Simulation summary

When melt-quenched amorphous Si0.89Zr0.11OxNy (N/(N+O) = 0.76) is calculated with r²SCAN+rVV10 (remark: a learned potential made the glass; this method failed its lab check; its conductivities tend to be low), the harmonic (Allen-Feldman) thermal conductivity at 600 K is 1.46 W/(m K).
When LiTlZnS2 (space group I-4m2) is calculated with HSE06, the theoretical smallest valence-to-conduction band separation at the same k-point is 2.57 eV, the theoretical E_gap with SO coupling is 2.31 eV and the theoretical lowest direct bandgap including spin-orbit interaction is 2.45 eV.
We ran r2SCAN on intermetallic Fe2MnAl (space group F-43m) and found that its reflectivity (450 nm) is 45 %, its reflectivity (550 nm) is 50 %, its reflectivity (633 nm) is 52 % and its reflectivity (650 nm) is 52 %.
When Pnna SnWO4(010) on top of P63/mmc LiNbO2(0001) is calculated with r²SCAN+rVV10 with HSE06 band edges, the valence band offset (film relative to the substrate) is -1.57 eV and the conduction band offset (film relative to the substrate) is -2.15 eV.
We ran r2SCAN on intermetallic Y2MnGa3 (space group P63/mmc) and found that its net magnetization is 0.34 T and its spin polarization at the Fermi level is 21 %.
We ran HSE06+BSE on the potassium copper chloride KCuCl2 (space group R-3m) and found that its binding energy of the first direct exciton is 2.626 eV and its excitation energy of the lowest-lying bright excitonic state is 3.770 eV.
We ran mTASK on a (100)-oriented film of intermetallic Y2HfGa2 (about 14 Å thick (on the ordered crystal's own axes)) and found that its vacuum work function is 2.74 eV.
When Na2Ca3PuO6 (space group C2/m) is calculated with r²SCAN+U, the magnetic moment is 0.00 Bohr magnetons per atom.
We ran r²SCAN+U on the barium iron oxide Ba8Fe8O21 (space group P1) and found that its elastic constant C45 is 1.2 GPa, its elastic constant C46 is 0.5 GPa and its elastic constant C56 is -18.9 GPa.
When the cadmium zinc telluride CdZn2Te3 (space group Cc) is calculated with r2SCAN, the theoretical density is 5.66 g/cm³, the formation energy ΔE_cp relative to the most competing phases is 6 meV/atom and the cohesive energy E_c is 2.36 eV atom⁻¹.
We ran HSE06 on a nearest-neighbor Al_Si–H_i pair in quartz (SiO2) (space group P3221) and found that its metastable (0/-1) defect level above the top of the valence band is 7.29 eV and its metastable (0/-1) defect level below the bottom of the conduction band is 0.49 eV.
We ran HSE06 on NaSeO4 (space group P-1) and found that its theoretical VBM–CBM gap is 5.50 eV.
We ran PBEsol on AuIn (space group Pnma) and found that its near-Fermi-level density of states (DOS, window half-width ≈ 0.2 eV) is 0.296 states/eV per atom.
We ran r2SCAN on intermetallic Sc5Pb3 (space group P63/mcm) and found that its mean Bader atomic volume of scandium is 15.0 Å^3 and its mean Bader atomic volume of lead is 39.7 Å^3.
We ran r2SCAN on intermetallic Ti3Ir2Pd (space group P4/mmm) and found that its near-Fermi-level density of states (DOS, window half-width ≈ 0.2 eV) is 1.038 states/eV per atom, its ħω_p (directional average) is 4.635 eV, its free-carrier plasma energy in the ab plane is 5.019 eV, its Drude plasma frequency for light polarized along c is 3.752 eV, its product of resistivity and electron mean free path, averaged over directions is 8.872 10⁻¹⁶ Ω m² and its resistivity–mean free path product in the basal plane is 7.509 10⁻¹⁶ Ω m².
When Ge_As (site 2 of 5) in Ga2Al4As5Sb (space group Cm) (1 in 15) is calculated with HSE06 (remark: doubtful: it includes the strain energy of another functional's geometry), the substitution energy E_sub is 2.04 eV.